Calculated properties

monoclinic Co2 Fe9 Mn3 Ni1 (space group No. 8) | MACE-MPA-0 (machine-learned potential) | unit cell volume 330.7 Å³ | number of atoms in the cell 30
monoclinic C1 Hf1 N6 Zr6 (space group No. 8) | DFT (LDA) | unit cell volume 327.3 Å³ | number of formula units Z 2
rhombohedral Na1 S4 Zr2 (space group No. 166) | DFT (PBEsol) | volume of the conventional unit cell (hexagonal axes) 430.7 Å³ | number of atoms in the cell 21
trigonal Fe2 S6 Sr1 (space group No. 162) | DFT (PBEsol) | conventional cell volume 180.8 Å³ | number of atoms in the cell 9 | volume per atom 20.09 Å³
rhombohedral ordered Mg0.8Hg0.2S (space group No. 160) | DFT (r2SCAN) | unit-cell volume (hexagonal axes) 700.2 Å³ | number of atoms in the cell 30
pyrite palladium diselenide | DFT (LDA) | unit cell volume 226.9 Å³ | number of formula units Z 4
tetragonal S1 Sn1 Y2 (space group No. 141) | hybrid DFT (HSE06) | unit-cell volume (16 atoms) 413.2 Å³ | volume per atom 25.83 Å³
monoclinic H2 Lu1 Na3 O8 Si2 (space group No. 15) | DFT (r2SCAN) | unit cell volume 743.0 Å³ | number of formula units Z 4
trigonal As4 Ba6 Bi1 Sb1 (space group No. 157) | PET-OMAD-S (machine-learned potential) | cell volume V (Z = 1) 450.6 Å³ | volume per atom 37.55 Å³
rhombohedral Ga1 O3 Sc1 (space group No. 160) | SCAN | cell volume V (hexagonal axes, 15 atoms) 173.5 Å³
trigonal ordered In0.5Ga0.5As (space group No. 156) | PET-OMat-S (machine-learned potential) | unit cell volume 107.1 Å³ | number of atoms in the cell 4 | volume per atom 26.77 Å³
tetragonal O6 Pb2 Ru1 Ti1 (space group No. 123) | DFT (LDA) | volume of the unit cell (10 atoms) 116.9 Å³